Computed values

| compound | theory | interfacial energy [J m⁻²] |
|---|---|---|
| Pd–InAlAs2 (110) interface | r2SCAN | -1.58 |